Within r²SCAN, monoclinic Ca3IrO6 (P21/c, No. 14) is found to have a phonon entropy at 50 K of 12 J/(mol K), a phonon entropy at 100 K of 49 J/(mol K), a phonon entropy at 200 K of 133 J/(mol K), a phonon entropy at 298 K of 205 J/(mol K), a phonon entropy at 600 K of 357 J/(mol K) and a phonon entropy at 1000 K of 479 J/(mol K).

Within r²SCAN, hexagonal HfPtSi (P-62m, No. 189) is found to have a lowest Γ-point phonon frequency excluding acoustic modes (imaginary reported as negative) of 57.71 1/cm, an average linear thermal expansion coefficient at 300 K of 8.548 ×10⁻⁶ K⁻¹, a mode-averaged Grüneisen parameter at T = 300 K of 2.187, a constant-pressure heat capacity (Cp) at 300 K of 69.81 J/(mol K) and a S_298.15 of 99.84 J/(mol K).

hexagonal BaGa4O7 (P63/m, No. 176) was studied in r²SCAN, where its phonon entropy at 50 K equals 14 J/(mol K), its phonon entropy at 100 K equals 58 J/(mol K), its phonon entropy at 200 K equals 152 J/(mol K), its phonon entropy at 298 K equals 234 J/(mol K), its phonon entropy at 600 K equals 414 J/(mol K) and its phonon entropy at 1000 K equals 559 J/(mol K).

Within r²SCAN, tetragonal Fe2RhPt (P4/mmm, No. 123) is found to have an E_above_hull of 31 meV per atom, a cohesive energy of the solid of 5.37 eV atom⁻¹, a Fermi-level density of states of 0.55 per eV per atom, a bare Sommerfeld coefficient of 5.20 mJ/(mol K²), a mass per unit volume of 12.56 g/cm³ and a formation energy with SOC of -0.248 eV atom⁻¹.

tetragonal BaNiGa3 (I4mm, No. 107) was studied in r²SCAN, where its E_above_hull equals 119 meV per atom, its cohesive energy of the solid equals 3.43 eV atom⁻¹, its Fermi-level density of states equals 0.55 per eV per atom, its bare Sommerfeld coefficient equals 6.45 mJ/(mol K²) and its mass per unit volume equals 6.50 g/cm³.

Within r2SCAN+rVV10, SrAlAs (Pnma) is found to have an E_above_hull of 62 meV per atom, a cohesive energy of the solid of 3.85 eV atom⁻¹, a Fermi-level density of states of 0.07 per eV per atom, a bare Sommerfeld coefficient of 0.51 mJ/(mol K²) and a mass per unit volume of 4.04 g/cm³.

Within r2SCAN+rVV10, a-As18Ge15Se67 (remark: a learned potential made the glass) is found to have a vibrational entropy at 300 K of 4.94 k_B per atom and a ZPVE of 27.4 meV per atom.

Within r²SCAN, tetragonal Ba2Ag3AuGa4 (P-4m2, No. 115) is found to have an E_above_hull of 67 meV per atom, a cohesive energy of the solid of 3.12 eV atom⁻¹, a Fermi-level density of states of 0.57 per eV per atom, a bare Sommerfeld coefficient of 13.5 mJ/(mol K²), a mass per unit volume of 7.63 g/cm³ and a formation energy with SOC of -0.376 eV atom⁻¹.

monoclinic Ca4RuZn (C2/c, No. 15) was studied in r²SCAN, where its E_above_hull equals 88 meV per atom, its cohesive energy of the solid equals 2.69 eV atom⁻¹, its Fermi-level density of states equals 0.71 per eV per atom, its bare Sommerfeld coefficient equals 10.02 mJ/(mol K²) and its mass per unit volume equals 3.09 g/cm³.

Within PBEsol+DMFT, a (0001)-oriented film of MgFe6Ge4 (around 13 Å in thickness, indices relative to the ordered structure's axes, outermost Ge exchanged for Pb) is found to have an electronic specific heat coefficient C_el/T of 174.9 mJ/(mol K²).

Within r2SCAN, harmonic, inverse spinel Zn2SnO4 (Imma) is found to have an upper edge divided by lower edge of the lowest-frequency gap in the r2SCAN phonon spectrum (set to 1 without a gap) of 1, a r2SCAN zero-point vibrational energy of 62.6 meV per atom and a r2SCAN vibrational entropy at 298 K of 140.0 J/(mol K).

hexagonal Hf6PdAs2 (P-62m, No. 189) was studied in r²SCAN, where its E_above_hull equals 48 meV per atom, its cohesive energy of the solid equals 6.06 eV atom⁻¹, its Fermi-level density of states equals 0.55 per eV per atom, its bare Sommerfeld coefficient equals 11.61 mJ/(mol K²), its mass per unit volume equals 12.64 g/cm³ and its formation energy with SOC equals -0.728 eV atom⁻¹.

tetragonal La2Ir3PdAs4 (P-4m2, No. 115) was studied in r²SCAN, where its E_above_hull equals 28 meV per atom, its cohesive energy of the solid equals 5.41 eV atom⁻¹, its Fermi-level density of states equals 0.50 per eV per atom, its bare Sommerfeld coefficient equals 11.9 mJ/(mol K²), its mass per unit volume equals 11.02 g/cm³ and its formation energy with SOC equals -0.926 eV atom⁻¹.

Within r2SCAN+rVV10, a-Al0.89Si0.11OxNy (N/(N+O) = 0.42) (remark: a learned potential made the glass) is found to have a vibrational entropy at 300 K of 1.48 k_B per atom and a ZPVE of 94.7 meV per atom.

trigonal LaYBiI2 (P3m1, No. 156) was studied in r2SCAN+rVV10, where its E_above_hull equals 8 meV per atom, its cohesive energy of the solid equals 4.25 eV atom⁻¹, its Fermi-level density of states equals 0.35 per eV per atom, its bare Sommerfeld coefficient equals 4.10 mJ/(mol K²), its mass per unit volume equals 6.10 g/cm³ and its formation energy with SOC equals -1.421 eV atom⁻¹.

Within r2SCAN+rVV10, a-Hf0.5W0.27La0.23O2.155 (remark: a learned potential made the glass) is found to have a vibrational entropy at 300 K of 2.62 k_B per atom and a ZPVE of 67.1 meV per atom.

Within r2SCAN, harmonic, UCoC2 (P4/nmm) is found to have an upper edge divided by lower edge of the lowest-frequency gap in the r2SCAN phonon spectrum (set to 1 without a gap) of 1.19, a r2SCAN zero-point vibrational energy of 65.3 meV per atom and a r2SCAN vibrational entropy at 298 K of 83.2 J/(mol K).

Experiment gives As2O5 (P212121) a standard entropy of 25.2 cal/(mol K) (298 K). tetragonal As2O5 was studied in r²SCAN, where its phonon entropy at 50 K equals 5.6 J/(mol K), its phonon entropy at 100 K equals 22.4 J/(mol K), its phonon entropy at 200 K equals 66.5 J/(mol K), its phonon entropy at 298 K equals 107.8 J/(mol K), its phonon entropy at 600 K equals 205.1 J/(mol K) and its phonon entropy at 1000 K equals 287.7 J/(mol K).

Within r²SCAN, NiCuSb4 (P21/c) is found to have an E_above_hull of 70 meV per atom, a cohesive energy of the solid of 3.15 eV atom⁻¹, a Fermi-level density of states of 0.47 per eV per atom, a bare Sommerfeld coefficient of 6.72 mJ/(mol K²), a mass per unit volume of 7.88 g/cm³ and a formation energy with SOC of -0.024 eV atom⁻¹.

tetragonal RhAsO4 (I41md, No. 109) was studied in r²SCAN, where its phonon entropy at 50 K equals 3.0 J/(mol K), its phonon entropy at 100 K equals 17.4 J/(mol K), its phonon entropy at 200 K equals 57.0 J/(mol K), its phonon entropy at 298 K equals 93.6 J/(mol K), its phonon entropy at 600 K equals 178.8 J/(mol K) and its phonon entropy at 1000 K equals 250.2 J/(mol K).

Within PBEsol+DMFT at 600 K with a fixed double counting, Co6Si2B (P-62m) is found to have a magnetic-ion contribution to the states at the poorer edge of the DMFT gap (0 if there is no gap or a wide band sets it) of 0.00 % and an electronic heat capacity coefficient by DMFT of 67.5 mJ/(mol K²).

Within PBEsol+DMFT, cubic VIrCoAl(110) (F-43m, No. 216) (4.2 Å slab) is found to have an electronic specific heat coefficient C_el/T of 16.468 mJ/(mol K²).

Within r²SCAN, tetragonal LiNi2P2 (I4/mmm, No. 139) is found to have a phonon entropy at 50 K of 6.0 J/(mol K), a phonon entropy at 100 K of 28.5 J/(mol K), a phonon entropy at 200 K of 81.0 J/(mol K), a phonon entropy at 298 K of 122.0 J/(mol K), a phonon entropy at 600 K of 203.0 J/(mol K) and a phonon entropy at 1000 K of 265.5 J/(mol K).

Within PET-MAD, harmonic, at constant volume, on a structure that the potential relaxed and DFT didn't, monoclinic Ga2HfO5 (P2/m, No. 10) is found to have a harmonic phonon heat capacity at 298 K calculated with a machine-learned potential of 149.6 J/(mol K).